formula, symmetry, theory, remark, result
marcasite-type FeP2, Pnnm, r2SCAN, -, magnetic moment 0.00 μB per formula unit
orthorhombic CuO₆V₂, No. 38, r2SCAN, another spin order may be lower, magnetic moment per formula unit 1.00 μB
monoclinic PaSb₂Se₆Tl₂, No. 12, r²SCAN+rVV10, -, magnetic moment 0.00 μB per formula unit
triclinic C₁₃H₁₂CuN₂O₈, No. 2, r²SCAN+rVV10, -, net magnetic moment 0.00 μB per formula unit
tetragonal FeSb₂, No. 140, rVV10, not the ground state, net moment per formula unit 2.27 μB
orthorhombic BeO, No. 62, r2SCAN, -, net moment 0.00 μB/formula unit
rhombohedral N₃NbZr, No. 161, r2SCAN, -, magnetic moment per formula unit 0.00 μB
trigonal Bi₃O₉RuSc₂, No. 164, GAM, another spin order may be lower, magnetic moment 1.25 μB per formula unit
ScMnFeCo3, R3m, r²SCAN+rVV10, another spin order may be lower, total spin moment per formula unit 10.76 μB
V6AlGe, P4/mmm, r2SCAN, -, net magnetic moment per f.u. 0.00 μB
monoclinic Co₂Ge₄Tb₃, No. 12, r2SCAN, 4f moments left out, net magnetic moment 0.00 μB per formula unit
triclinic CuFO₃V, No. 2, r2SCAN, -, total spin moment 0.00 μB/formula unit
CaPt(BO3)2, R-3, r²SCAN+rVV10, -, magnetic moment 0.00 μB per formula unit
tetragonal GeS₂Se₁₂Si₆, No. 82, r2SCAN, -, total spin moment per formula unit 0.00 μB
FeNiSbI, P3m1, LAK, another spin order may be lower, magnetic moment per formula unit 2.16 μB
hexagonal EuFe₅, No. 191, PBEsol+SOC, another spin order may be lower, total magnetic moment per formula unit 15.43 μB